DFT results

crystal	space group	method	remark	result
CsPd2As2	Cmcm	r²SCAN	-	net moment per formula unit 0.00 μB
Pb5Bi2O8	I4/mmm	r²SCAN+rVV10	-	net magnetic moment 0.00 μB/formula unit
TiAl	P6̄m2, no. 187	GGA-PBEsol	-	total magnetic moment per formula unit 0.00 μB
Tl-2212 (Tl₂Ba₂CaCu₂O₈)	-	BLYP	-	total spin moment per formula unit 0.00 μB
K₃CuO₃	Cmcm, no. 63	r²SCAN	-	total spin moment per formula unit 0.00 μB
Au₄Tl₂Sb	P1̄, no. 2	r²SCAN	-	net magnetic moment 0.00 μB/formula unit
RhPt₆Sn	P4/mmm, no. 123	r²SCAN	-	total spin moment per formula unit 0.00 μB
Fe₅Ga₃Ge₂	C2/m, no. 12	r²SCAN	-	total magnetic moment per formula unit 0.00 Bohr magnetons
Fe₇Ga	I4/mmm, no. 139	GGA-PBEsol	-	total magnetic moment per formula unit 15.44 Bohr magnetons
Hf₂Hg	I4/mmm, no. 139	r²SCAN	-	magnetic moment per formula unit 0.00 μB
UPt5Al2	I4/mmm	r²SCAN-L	another spin order may be lower	total magnetic moment 2.51 μB per formula unit
RbFeW2O8	P-3m1	r²SCAN	-	net moment per formula unit 0.00 μB
Cs2CuAlCl5F	P-1	HSE06	-	total magnetic moment 0.00 μB per formula unit
La₁₂CuIn₃	P4/mmm, no. 123	r²SCAN	-	net magnetic moment 0.54 μB/formula unit
Ni₄N	R3̄m, no. 166	GGA-PBE	another spin order may be lower	total magnetic moment 1.43 μB per formula unit
K₂LiGaAs₂	Pmmn, no. 59	r²SCAN+rVV10	-	total spin moment 0.00 μB per formula unit
NbZn	P4/nmm, no. 129	r²SCAN	-	magnetic moment per formula unit 0.00 μB
SrPtSe₂	Immm, no. 71	r²SCAN	-	total magnetic moment 0.00 μB/formula unit
Fe2Pd2Ni5	C2/m	r²SCAN	-	total magnetic moment per formula unit 10.39 μB
LiScTiO4	Cm	r²SCAN	-	total magnetic moment per formula unit 0.00 μB
NaScF4	P3	GGA-PBEsol	-	magnetic moment 0.00 μB per formula unit
In₂Zr₃TiS₈	R3̄m, no. 166	r²SCAN	-	total spin moment 0.00 μB/formula unit
ScSi2	Cmcm	r²SCAN	-	total magnetic moment per formula unit 0.00 μB
Zn₄Te₅	C2, no. 5	r²SCAN+rVV10	-	total magnetic moment per formula unit 0.00 μB